compound & space group & system & method & remark & result \\
\hline
Na$_3$PtSc$_3$O$_8$ & #166 & - & r2SCAN & - & m$_h$* (ab plane) 1.9 mₑ; hole effective mass along c 13 mₑ \\
Fe$_5$Rh & #123 & - & r2SCAN & - & E$_{form}$ -0.11 eV atom⁻¹ \\
Na$_4$TlBr$_5$ & #71 & - & HSE06 & - & theoretical band-gap energy 3.73 eV \\
ZrV$_2$N$_3$ & #71 & - & r2SCAN & - & volume 10.2 Å3/atom \\
ordered Mg$_{0.5}$Zn$_{0.5}$Se$_{0.5}$S$_{0.5}$ & #156 & Li substituting for Zn (LiZn), in the growth that favours it most & r2SCAN with HSE06 band edges & - & formation energy (E$_F$ = E$_g$/2) 0.00 eV \\
(010) YIn$_2$(PO$_4$)$_3$ surface & #74 & - & r2SCAN & - & surface energy 0.67 J/m2 \\
Y$_3$Pt$_{12}$Sb & #123 & - & r2SCAN & - & colour parameter L* 79; color coordinate a* -2; color parameter b* -5; C*$_{ab}$ 6 \\
RhPd$_{14}$Ag & #38 & - & r2SCAN & - & E$_{form}$ 0.03 eV atom⁻¹ \\
K$_3$Na$_2$SnP$_3$ & #64 & K antisite on the Na site (KNa), site 8d at 0.24 0 0 & r2SCAN+rVV10 with HSE06 band edges & - & 0–0 transition energy for electron capture starting from charge state +1 1.63 eV; reorganization energy for electron capture by the q = +1 defect 0.40 eV; mean phonon energy E$_{ph}$ for capture of an electron by the +1 charge state 22 meV; Huang–Rhys factor (lower bound) for electron capture in the +1 charge state 18.1; configuration-coordinate crossing-point barrier for electron capture by the +1 charge state 0.94 eV; PL band maximum ħω_max for radiative capture of a CBM electron in charge state +1 1.23 eV \\
Hg3Pb2S2Te3 & Cm & - & BEEF-vdW & - & volume 36.1 Å3/atom \\
CaSn2Se3 & Immm & +2.25% shear strain between [001] and [010] & HSE06 & doubtful: the cells may differ in a second way, such as a distortion that only some of them made, so their differences needn't come from the stated change; without LO-TO splitting & highest optical phonon frequency at Γ 183 cm⁻¹ \\
LiVRuSi & #216 & - & r2SCAN & - & E$_{form}$ -0.54 eV atom⁻¹ \\
Ti$_2$CoH$_2$ & #139 & - & PET-OMat-S (machine-learned potential) & - & bulk modulus B 152 GPa \\
amorphous Si3N4 & - & Tl on Si's site, mean over sites & HSE06 & this method missed its lab check in oxides; a learned potential made the glass & vertical trap level above the valence band edge for q = -2 → -1 1.71 eV; vertical transition level (-2 → -1), depth below the conduction band minimum 2.44 eV; vertical trap level above the valence band edge for q = -2 → -3 3.81 eV; vertical transition level (-2 → -3), depth below the conduction band minimum 0.34 eV; vertical trap level above the valence band edge for q = -3 → -2 2.15 eV; vertical transition level (-3 → -2), depth below the conduction band minimum 2.08 eV \\
EuOs$_2$P$_2$ & #139 & - & r2SCAN & - & minimum Os–P interatomic distance 2.33 Å; minimum Eu–P interatomic distance 3.26 Å \\
ScNiSn2 & Cmcm & - & r2SCAN & - & minimum Ni–Sn interatomic distance 2.61 Å; minimum Sc–Ni interatomic distance 2.81 Å \\
MgLa3Ce3Sn & P-4m2 & +3% biaxial strain in the (110) plane & PBEsol & - & density of states within about 0.2 eV of the Fermi energy 3.014 states/eV per atom; electron spin polarization in an energy window around E$_F$ 43.81 %; maximum local spin moment 0.881 μB; energy relative to the unstrained structure 13.11 meV per atom; mean in-plane stress σ$_∥$ (positive = tensile) 2.426 GPa \\
Ra$_3$Ta$_2$VO$_9$ & #164 & - & r2SCAN+U shifted to the HSE06 gap & - & theoretical optical absorption onset relative to E$_g$ 0.34 eV; direct absorption onset at α = 10 μm⁻¹ 2.80 eV; direct optical absorption coefficient α at λ = 589 nm 0.00 per μm; ideal solar cell efficiency η (thickness L = 0.5 μm, direct absorption) 8.5 % \\
BaAcAlTe$_4$ & #11 & - & r2SCAN+rVV10 & - & average Ba Bader charge 1.46 e; average Al Bader charge 2.02 e; average Ac Bader charge 1.93 e; average Te Bader charge -1.35 e \\
Ca$_6$In$_5$Bi & #65 & - & r2SCAN & - & imaginary dielectric function ε$_2$ (interband only) at 0.5 eV 68; imaginary dielectric function ε$_2$ (interband only) at 0.75 eV 67; imaginary dielectric function ε$_2$ (interband only) at 1 eV 40; imaginary dielectric function ε$_2$ (interband only) at 1.25 eV 26; imaginary dielectric function ε$_2$ (interband only) at 1.5 eV 18; imaginary dielectric function ε$_2$ (interband only) at 2 eV 11 \\
titanium arsenide & #194 & - & r2SCAN & - & temperature coefficient of resistivity at 300 K 0.39 % per K; resistivity ρ at T = 77 K 4.0 μΩ-cm; resistivity of a 8 nm nanowire along the most favorable of the three axes at 300 K 54 μΩ-cm; current-weighted electron mean free path at 300 K 6.7 nm; τ$_{Drude}$ (300 K) 20 fs; κ$_{el}$ at 300 K from the Wiedemann–Franz relation 20 W/m·K \\
SrCa2PbS4 & Imma & - & r2SCAN+rVV10 & - & minimum Ca–S interatomic distance 2.86 Å; minimum Sr–S interatomic distance 2.97 Å; minimum Pb–S interatomic distance 2.98 Å \\
R$\bar{3}$m Sr$_3$V$_2$O$_8$(0001)/P6$_3$/mmc AgCoO$_2$(0001) interface & - & - & r2SCAN+rVV10 with HSE06 band edges & - & valence band step from AgCoO$_2$ to Sr$_3$V$_2$O$_8$ -1.73 eV; conduction band step from AgCoO$_2$ to Sr$_3$V$_2$O$_8$ 0.71 eV \\
FeNi$_7$ & #139 & neutral interstitial H atom (H$_\text{i}$), 32-atom cell, Ni-rich & r2SCAN & doubtful: it includes the strain energy of another functional's geometry & E$_{form}$ 0.16 eV \\
BaLaAgSeS$_2$ & #63 & electrons & HSE06+SOC & - & peak thermoelectric power factor per relaxation time at 300 K 4.3 ×10¹⁰ W/(m K² s); peak thermoelectric power factor per relaxation time at 600 K 12 ×10¹⁰ W/(m K² s); peak thermoelectric power factor per relaxation time at 900 K 21 ×10¹⁰ W/(m K² s) \\
HfNb$_2$Mo$_8$ & #12 & - & HSE06 & - & density of states within about 0.4 eV of the Fermi energy 0.471 states/eV per atom \\
ReCd7In16Ge8As32 & I-42m & - & r2SCAN+rVV10 & - & shear modulus G 28 GPa; Young's modulus E 72 GPa \\
CaYAgSe2S & Cmcm & - & r2SCAN & - & hole effective mass along c 0.59 mₑ; hole effective mass along [100] 1.0 mₑ; m$_h$* along b 1.2 mₑ \\
Ca$_8$AuSb$_5$ & #82 & - & r2SCAN+rVV10 & - & electron occupation of the 5d subshell per gold atom 9.9; normalized first moment of the occupied Au 5d projected density of states about the VBM -4.16 eV; electron occupation of the 5s subshell per antimony atom 1.8; normalized first moment of the occupied Sb 5s projected density of states about the VBM -8.38 eV; electron occupation of the 5p subshell per antimony atom 4.9; normalized first moment of the occupied Sb 5p projected density of states about the VBM -1.45 eV \\
OsSbSe & #14 & electrons & HSE06+SOC & - & Seebeck coefficient (1e+18 cm⁻³ doping, 900 K) -819 μV K⁻¹; Seebeck coefficient (1e+19 cm⁻³ doping, 900 K) -622 μV K⁻¹; Seebeck coefficient (1e+20 cm⁻³ doping, 900 K) -424 μV K⁻¹; Seebeck coefficient (1e+21 cm⁻³ doping, 900 K) -226 μV K⁻¹ \\
LaNpN$_2$Te & #63 & - & HSE06 & - & theoretical band-gap energy 1.02 eV \\
Pr2(C2O4)3·6H2O & P-1 & - & HSE06 & 4f levels left out & theoretical band-gap energy 4.92 eV \\